First-principles data

* NiThP (P6₃/mmc, #194): r²SCAN unit cell volume 110.2 Å³, number of atoms in the cell 6
* InAg₅Sb (P4/mmm, #123): PET-OMat-S (machine-learned potential) unit cell volume (7 atoms) 147.7 Å³, volume per atom 21.10 Å³
* NiAs-type palladium monotelluride: HSE06 unit cell volume 85.32 Å³, number of atoms in the cell 4
* IO₂F (iodyl fluoride) (Cc, #9): r2SCAN+D3(BJ) (remark: doubtful: it relaxed to a cell whose proportions differ from the given one's by over 8%) unit cell volume (16 atoms) 249.5 Å³, volume per atom 15.60 Å³